Within r2SCAN+rVV10, zinc blende magnesium selenide (F-43m) is found to have a net magnetic moment of 0.00 μB/formula unit. MnGa (Pm-3m) was studied in r²SCAN (remark: not the ground state), where its net magnetic moment equals 0.00 μB/formula unit. Within r²SCAN, Zn3Mn9O16 (P-4m2) (remark: the magnetic order is undecided) is found to have a net magnetic moment of 5.00 μB/formula unit. NaMgSb (P4/nmm) was studied in r²SCAN, where its net magnetic moment equals 0.00 μB/formula unit. Ca3Y2Si3O12 (Pnma) was studied in r²SCAN, where its net magnetic moment equals 0.00 μB/formula unit. Within r2SCAN+U+rVV10, rutile titanium dioxide (P42/mnm) is found to have a net magnetic moment of 0.00 μB/formula unit. CoFe (Cmmm) was studied in rSCAN, where its net magnetic moment equals 4.61 μB/formula unit. Within LDA, cubic Laves phase SmRh2 (remark: 4f moments left out) is found to have a net magnetic moment of 0.00 μB/formula unit. Tb2Fe3Al (R-3m) was studied in r²SCAN (remark: 4f moments left out), where its net magnetic moment equals 0.00 μB/formula unit. Within r²SCAN, NaTl8 (P6/mmm) is found to have a net magnetic moment of 0.00 μB/formula unit. BaCd4Al2 (I4/mmm) was studied in r²SCAN, where its net magnetic moment equals 0.00 μB/formula unit. CuFe(PO4)2 (P1) was studied in r2SCAN+U, where its net magnetic moment equals 3.0 μB/formula unit. Sr3AlSn2 (Pnma) was studied in r²SCAN, where its net magnetic moment equals 0.00 μB/formula unit. Within r²SCAN, Sc4Co (I4/m) is found to have a net magnetic moment of 0.00 μB/formula unit. LiZnInAsP (P3m1) was studied in r²SCAN, where its net magnetic moment equals 0.00 μB/formula unit. Within GGA-PBE, TbPd2Zn (Fm-3m) (remark: 4f moments left out) is found to have a net magnetic moment of 0.00 μB/formula unit.